Formula; Symmetry; Case; Method; Remark; Result
LaGdO3; Ia-3; configurationally random alloy; r2SCAN meta-GGA; -; "mixing energy 12.6 meV per atom; interaction parameter Ω 0.126 eV per shared site; net spin magnetization 0.00 μ_B/atom; density 6.71 g cm⁻³; relative volume of mixing ΔV_mix/V_Vegard -0.1 %"
Sr1.1Ba1.9V2O8; R-3m; random alloy; r2SCAN meta-GGA; -; "mixing energy 8.7 meV per atom; interaction parameter Ω 0.163 eV per shared site; density 4.92 g cm⁻³; relative volume of mixing ΔV_mix/V_Vegard 0.4 %"
ZnxMg1−xTiO3 (x = 0.5); R-3; configurationally random alloy; r2SCAN meta-GGA; -; "mixing energy -1.0 meV per atom; interaction parameter Ω -0.020 eV per shared site; density 4.55 g cm⁻³; relative volume of mixing ΔV_mix/V_Vegard 0.0 %"
HfSe1.125S1.875; P21/m; configurationally random alloy; r²SCAN+rVV10; -; "mixing energy 10.1 meV per atom; interaction parameter Ω 0.058 eV per shared site; density 6.25 g cm⁻³; relative volume of mixing ΔV_mix/V_Vegard 0.7 %"
CdS1−xTex (x = 0.75); P63mc; configurationally random alloy; r²SCAN+rVV10; -; "mixing energy 21.3 meV per atom; interaction parameter Ω 0.227 eV per shared site; density 5.62 g cm⁻³; relative volume of mixing ΔV_mix/V_Vegard -0.4 %"
Ga0.111Al0.889Sb; F-43m; random alloy; r²SCAN+rVV10; -; "mixing energy 1.4 meV per atom; interaction parameter Ω 0.029 eV per shared site; density 4.38 g cm⁻³; relative volume of mixing ΔV_mix/V_Vegard 0.0 %"
Si2.625Fe0.375N4; P63/m; configurationally random alloy; r2SCAN meta-GGA; -; "mixing energy 59.1 meV per atom; interaction parameter Ω 1.260 eV per shared site; density 3.35 g cm⁻³; relative volume of mixing ΔV_mix/V_Vegard 1.1 %"
PdxRh1−xSi (x = 0.75); Pnma; configurationally random alloy; r2SCAN meta-GGA; -; "mixing energy -19.3 meV per atom; interaction parameter Ω -0.205 eV per shared site; density 7.66 g cm⁻³; relative volume of mixing ΔV_mix/V_Vegard -0.1 %"
W0.25Ta0.75S2; R3m; random alloy; r²SCAN+rVV10; -; "mixing energy 1.7 meV per atom; interaction parameter Ω 0.027 eV per shared site; net spin magnetization 0.05 μ_B/atom; density 7.11 g cm⁻³; relative volume of mixing ΔV_mix/V_Vegard -0.7 %"
Bi1.278Au0.722Se3; R-3m; random alloy; r²SCAN+rVV10; The cell didn't keep the structure that is given, since its atoms moved up to 1.1 Å from their sites and its layers have bonded to each other (one Se-Se contact between them has closed from 3.48 to 2.35 Å), so its values are those of a distorted form; "mixing energy 46.1 meV per atom; interaction parameter Ω 0.500 eV per shared site; density 7.93 g cm⁻³; relative volume of mixing ΔV_mix/V_Vegard 5.3 %"
ZrFexCo1−xSi (x = 0.75); Pnma; configurationally random alloy; r2SCAN meta-GGA; -; "mixing energy 21.8 meV per atom; interaction parameter Ω 0.348 eV per shared site; net spin magnetization 0.58 μ_B/atom; density 6.37 g cm⁻³; relative volume of mixing ΔV_mix/V_Vegard 0.1 %"
PdxNi1−xTe2 (x = 0.25); P-3m1; configurationally random alloy; r²SCAN+rVV10; -; "mixing energy 4.6 meV per atom; interaction parameter Ω 0.074 eV per shared site; density 7.79 g cm⁻³; relative volume of mixing ΔV_mix/V_Vegard 0.3 %"
Sc0.75Cr0.25N; Fm-3m; random alloy; r2SCAN meta-GGA; -; "mixing energy 19.4 meV per atom; interaction parameter Ω 0.207 eV per shared site; density 4.70 g cm⁻³"
Ni1.833Zn1.167V2O8; Cmce; configurationally random alloy; r²SCAN+U; -; "mixing energy 0.4 meV per atom; interaction parameter Ω 0.008 eV per shared site; density 4.88 g cm⁻³; relative volume of mixing ΔV_mix/V_Vegard 0.0 %"
CuAlxGa1−xSe2 (x = 0.875); I-42d; configurationally random alloy; r2SCAN meta-GGA; -; "mixing energy 0.3 meV per atom; interaction parameter Ω 0.011 eV per shared site; density 4.87 g cm⁻³; relative volume of mixing ΔV_mix/V_Vegard 0.0 %"
Nb0.222Cr0.778Si2; P6222; random alloy; r2SCAN meta-GGA; -; "mixing energy 59.9 meV per atom; interaction parameter Ω 1.041 eV per shared site; net spin magnetization 0.06 μ_B/atom; density 5.27 g cm⁻³; relative volume of mixing ΔV_mix/V_Vegard 1.0 %"
GaSb0.111As0.889; F-43m; random alloy; r²SCAN+rVV10; -; "mixing energy 10.7 meV per atom; interaction parameter Ω 0.217 eV per shared site; density 5.38 g cm⁻³; relative volume of mixing ΔV_mix/V_Vegard 0.0 %"
LuV0.125Ni0.875O3; Pnma; random alloy; r²SCAN+U; -; "mixing energy -45.5 meV per atom; interaction parameter Ω -2.081 eV per shared site; net spin magnetization 0.22 μ_B/atom; density 8.92 g cm⁻³; relative volume of mixing ΔV_mix/V_Vegard 0.8 %"
AgInTe1.5S0.5; I-42d; random alloy; r²SCAN+rVV10; -; "mixing energy 16.7 meV per atom; interaction parameter Ω 0.178 eV per shared site; density 5.80 g cm⁻³; relative volume of mixing ΔV_mix/V_Vegard -0.5 %"
HfxPt1−xSe2 (x = 0.762); P-3m1; configurationally random alloy; r²SCAN+rVV10; -; "mixing energy 46.9 meV per atom; interaction parameter Ω 0.775 eV per shared site; net spin magnetization 0.00 μ_B/atom; density 7.67 g cm⁻³; relative volume of mixing ΔV_mix/V_Vegard 1.4 %"
MnxTi1−xB (x = 0.5); Pnma; configurationally random alloy; r2SCAN meta-GGA; -; "mixing energy 44.9 meV per atom; interaction parameter Ω 0.359 eV per shared site; net spin magnetization 0.50 μ_B/atom; density 5.42 g cm⁻³; relative volume of mixing ΔV_mix/V_Vegard 1.3 %"
(AgxCu1−x)2CdGeS4 (x = 0.375); Pmn21; configurationally random alloy; r2SCAN meta-GGA; -; "mixing energy 8.1 meV per atom; interaction parameter Ω 0.138 eV per shared site; density 4.70 g cm⁻³; relative volume of mixing ΔV_mix/V_Vegard -0.2 %"
GaxAu1−xSb (x = 0.933); F-43m; configurationally random alloy; r²SCAN+rVV10; -; "mixing energy 9.2 meV per atom; interaction parameter Ω 0.295 eV per shared site; density 5.84 g cm⁻³; relative volume of mixing ΔV_mix/V_Vegard 0.0 %"
GexCr1−xTe (x = 0.867); R3m; configurationally random alloy; r²SCAN+rVV10; -; "mixing energy 24.9 meV per atom; interaction parameter Ω 0.431 eV per shared site; net spin magnetization 0.27 μ_B/atom; density 6.25 g cm⁻³; relative volume of mixing ΔV_mix/V_Vegard -1.4 %"